Mn3Al2Si3O12 [Ia-3d] by r2SCAN+U -> average Bader charge of Mn 1.58 e, average Bader charge of Al 2.61 e, average Bader charge of Si 3.31 e, average Bader charge of O -1.66 e
LaPt2AlSi [P4/nmm] by DFT-r2SCAN -> average Bader charge of La 1.64 e, average Bader charge of Pt -2.07 e, average Bader charge of Al 1.76 e, average Bader charge of Si 0.74 e
ZnAl₂VO₆ [C2/c] by r2SCAN+U -> average Bader charge of Zn 1.37 e, average Bader charge of Al 2.57 e, average Bader charge of V 2.21 e, average Bader charge of O -1.45 e
orthorhombic cesium tetraiodocadmate by r2SCAN+rVV10 -> average Bader charge of Cs 0.84 e, average Bader charge of Cd 0.79 e, average Bader charge of I -0.62 e